Computed values

| Compound | Symmetry | Functional | Result |
|---|---|---|---|
| tetragonal Tl$_2$SeBr$_2$Cl$_4$ | I4/m | r2SCAN+rVV10 | elastic constant (C11) 40.4 GPa; elastic constant (C12) 10.2 GPa; elastic constant (C13) 18.2 GPa; elastic constant (C33) 29.3 GPa; elastic constant (C44) 11.2 GPa; elastic constant (C66) 6.2 GPa |
| rhombohedral PdPtAu$_2$ | R3m | r²SCAN | elastic constant (C11) 279 GPa; elastic constant (C12) 156 GPa; elastic constant (C13) 144 GPa; elastic constant (C33) 263 GPa; elastic constant (C44) 27.0 GPa; elastic constant (C14) -6.2 GPa |
| MgNi3(P2O7)2 | P21/c | r2SCAN+U | elastic constant (C44) 72.9 GPa; elastic constant (C55) 50.8 GPa; elastic constant (C66) 63.7 GPa; elastic constant (C15) 11.3 GPa; elastic constant (C25) 1.0 GPa; elastic constant (C35) 7.8 GPa |
| monoclinic Sc$_6$SbSe$_5$ | C2/m | r²SCAN | elastic constant (C46) 26.6 GPa |
| monoclinic Zr$_8$C$_4$O$_3$ | C2/m | r²SCAN | elastic constant (C46) -0.4 GPa |
| orthorhombic Fe$_3$Pt$_4$Ga | Pmmm | r²SCAN | elastic constant (C44) 122 GPa; elastic constant (C55) 58.2 GPa; elastic constant (C66) 73.8 GPa |
| rhombohedral Co$_2$Ni$_2$Ga | R$\bar{3}$m | r²SCAN | elastic constant (C11) 341 GPa; elastic constant (C12) 142 GPa; elastic constant (C13) 89.7 GPa; elastic constant (C33) 358 GPa; elastic constant (C44) 60.5 GPa; elastic constant (C14) -57.0 GPa |
| monoclinic Be$_3$Fe$_4$Si$_3$O$_{12}$Se | P2 | r2SCAN+U | elastic constant (C44) 51.6 GPa; elastic constant (C55) 55.6 GPa; elastic constant (C66) 54.6 GPa; elastic constant (C15) -3.9 GPa; elastic constant (C25) -2.9 GPa; elastic constant (C35) -1.9 GPa |